AgIn2SbTe2 (Cmc2_1) / r2SCAN+rVV10 / unit-cell volume (Z = 4) 820.3 Å³
Ac2ZnSn (Fm-3m) / PET-OMat-S (machine-learned potential) / cell volume 517.4 Å³ / number of formula units Z 4 / volume per atom 32.34 Å³
TiSn3O8 (P3m1) / GGA-PBEsol / unit cell volume 332.0 Å³ / number of atoms in the cell 12 / volume per atom 27.67 Å³
Ba2InO3Cl (P4/nmm) / GGA-PBEsol / unit cell volume (Z = 2) 263.9 Å³
ordered ZrSi0.5Ge0.5O4 (I-4m2) / LDA / volume of the conventional unit cell 265.9 Å³ / number of atoms in the cell 24
ScAuSn (P6_3mc) / PET-MAD-S 1.6 (machine-learned potential) / unit cell volume (6 atoms) 128.6 Å³
Cs4I3Cl (Im-3m) / GGA-PBEsol / volume of the conventional unit cell (16 atoms) 692.0 Å³
Cu2Ni2TeO6 (C2/m) / PET-OMat-S (machine-learned potential) / volume of the unit cell (22 atoms) 253.1 Å³ / volume per atom 11.51 Å³
ZnBeSe2 (Cm) / r²SCAN / volume of the unit cell 318.6 Å³ / number of formula units Z 4
ordered Mg0.1Zn0.3Cd0.6S0.2Te0.8 (P1) / r²SCAN / unit cell volume 614.3 Å³ / number of atoms in the cell 20
Ba3HfPb2O9 (Amm2) / SevenNet-l3i5 (machine-learned potential) / cell volume (30 atoms) 478.4 Å³ / volume per atom 15.95 Å³
Zn7S2Se2Te3 (R3m) / Stillinger-Weber (force field) / volume of the unit cell (hexagonal axes) 1029 Å³ / number of atoms in the cell 42
In4Pb (P-3m1) / GGA-PBEsol / volume of the conventional unit cell 131.8 Å³ / number of formula units Z 1
ordered CuS0.5Te0.5 (R3m) / mBEEF / unit cell volume (hexagonal axes, 12 atoms) 247.5 Å³
AgBPbO4 (I-4) / MS-PBEl / volume of the unit cell 202.4 Å³ / number of formula units Z 2
Na2AuF6 (P2_1/c) / r²SCAN / unit cell volume 257.4 Å³ / number of atoms in the cell 18
K2MnI2Cl2 (C2/m) / r2SCAN+U+rVV10 / unit cell volume 457.9 Å³ / number of formula units Z 2
2H-niobium disulfide (P6_3/mmc) / PBE+D3(BJ) / volume of the unit cell 112.1 Å³ / number of formula units Z 2
Tl2ZnGeTe4 (I-42m) / r2SCAN+rVV10 / cell volume (16 atoms) 486.9 Å³
ordered W0.5Mo0.5Si2 (P4/mmm) / LDA / unit cell volume (6 atoms) 78.75 Å³
Hg3ZnSe3Te (Pm) / HSE / unit cell volume 234.0 Å³ / number of formula units Z 1 / volume per atom 29.26 Å³
MoRu2 (I4/mmm) / GGA-PBEsol / unit cell volume 84.31 Å³ / number of atoms in the cell 6
SbAs3S4Te2 (Cm) / HSE / conventional cell volume 662.9 Å³ / number of formula units Z 2
Hg4Zn2Se5Te (P3m1) / r²SCAN / volume of the unit cell 339.3 Å³ / number of atoms in the cell 12